DFT results

We ran PET-OMat-S (machine-learned potential) on Ge2 Pd3 Pt4 Si2 Ti1 (I4mm) and found that its unit-cell volume is 383.1 Å³ and its number of atoms in the cell is 24.

We ran DFT (r2SCAN) on PdPt2Pb2 (R-3m) and found that its unit-cell volume (hexagonal axes) is 317.3 Å³, its number of formula units Z is 3 and its volume per atom is 21.15 Å³.

When P1 Pt3 Sr4 (Pmm2) is calculated with DFT (r2SCAN), the unit-cell volume (8 atoms) is 214.6 Å³ and the volume per atom is 26.82 Å³.

When C10 Cl8 (P2_1/c) is calculated with PET-MAD-S 1.6+D3(BJ) (machine-learned potential), the unit-cell volume is 657.0 Å³ and the number of atoms in the cell is 36.

We ran PET-OMAD-S (machine-learned potential) on Cd2 S1 Se1 (Cm) and found that its unit-cell volume (16 atoms) is 422.3 Å³ and its volume per atom is 26.40 Å³.

We ran PET-OMAD-S+D3(BJ) (machine-learned potential) on CaSbSe3 (R-3) and found that its unit-cell volume (hexagonal axes, Z = 6) is 801.3 Å³.

We ran RPBE on 3C-SiC (F-43m) and found that its unit-cell volume is 85.07 Å³ and its number of atoms in the cell is 8.

We ran DFT (PBEsol) on KTa3O8 (Pmmn) and found that its unit-cell volume (Z = 2) is 373.0 Å³ and its volume per atom is 15.54 Å³.

We ran hybrid DFT (HSE06) on Au2 Mo2 O7 (P-1) and found that its unit-cell volume is 363.5 Å³ and its number of formula units Z is 2.

When Ag2 Ni1 Se4 V1 (P-42m) is calculated with r²SCAN+rVV10, the unit-cell volume is 201.7 Å³ and the number of atoms in the cell is 8.

We ran DFT (r2SCAN) on Ag1 Al1 Cd2 O4 (I-42m) and found that its unit-cell volume is 229.1 Å³ and its number of atoms in the cell is 16.

When Al1 Ga3 O6 (R3) is calculated with DFT (PBEsol), the unit-cell volume (hexagonal axes) is 282.9 Å³ and the number of atoms in the cell is 30.

When Ag1 Nb3 O8 (Ibam) is calculated with DFT (r2SCAN), the unit-cell volume (48 atoms) is 540.0 Å³.

When Cu2 Te4 V1 Y1 (P2/m) is calculated with hybrid DFT (HSE06), the unit-cell volume is 217.6 Å³ and the number of atoms in the cell is 8.

We ran DFT (PBEsol) on Cs3 F4 Tl1 (R3m) and found that its unit-cell volume (hexagonal axes) is 617.3 Å³ and its number of atoms in the cell is 24.

We ran hybrid DFT (HSE06) on Ga2 Ge1 In2 Sn1 Te6 (Amm2) and found that its unit-cell volume is 688.1 Å³, its number of atoms in the cell is 24 and its volume per atom is 28.67 Å³.

When Mg6 S2 Se3 Te1 (P3m1) is calculated with DFT (r2SCAN), the unit-cell volume (12 atoms) is 312.6 Å³.

We ran DFT (r2SCAN) on Al1 B4 Ta1 (P6/mmm) and found that its unit-cell volume is 52.80 Å³ and its number of atoms in the cell is 6.

We ran PBE+U on Rb3NiV2O8 (P-3m1) and found that its unit-cell volume is 235.6 Å³ and its number of atoms in the cell is 14.

We ran HISS on Co1 Ru1 Si2 Zr2 (C2/m) and found that its unit-cell volume is 181.0 Å³ and its number of formula units Z is 2.

When As4 Ga7 Sb3 (R3) is calculated with hybrid DFT (HSE06), the unit-cell volume (hexagonal axes) is 1062 Å³ and the number of formula units Z is 3.

We ran MS0 on LiNa2AgO2 (I4/mmm) and found that its unit-cell volume is 172.8 Å³ and its number of formula units Z is 2.

When Ga2 In1 P3 (I-4m2) is calculated with GFN1-xTB (tight binding), the unit-cell volume (12 atoms) is 281.2 Å³.

We ran SevenNet-0 (machine-learned potential) on Hg1 Na2 Se4 Sn1 (I-4) and found that its unit-cell volume is 511.6 Å³ and its number of formula units Z is 2.

When Cu3 O1 (P-31m) is calculated with AM05, the unit-cell volume is 84.74 Å³ and the number of atoms in the cell is 8.

When C2 Hg1 N2 (I-42d) is calculated with optPBE-vdW, the unit-cell volume (40 atoms) is 848.8 Å³.

When B2 Gd1 Pt8 Sr1 (P6/mmm) is calculated with DFT (r2SCAN), the unit-cell volume is 196.9 Å³ and the number of formula units Z is 1.

When LiI (Fm-3m) is calculated with r²SCAN+D4, the unit-cell volume is 214.6 Å³, the number of formula units Z is 4 and the volume per atom is 26.83 Å³.

We ran DFT (r2SCAN) on Bi2 Nb4 Si1 (I4/mcm) and found that its unit-cell volume (28 atoms) is 559.7 Å³.

We ran DFT (PBEsol) on O4 Pt1 Sr3 (I4/mmm) and found that its unit-cell volume (Z = 2) is 245.9 Å³.

We ran rSCAN on Al1 Ga2 Sb3 (I-4m2) and found that its unit-cell volume (12 atoms) is 349.6 Å³.

When F1 O3 Se1 Y1 (P-1) is calculated with DFT (PBEsol), the unit-cell volume (Z = 2) is 191.5 Å³ and the volume per atom is 15.96 Å³.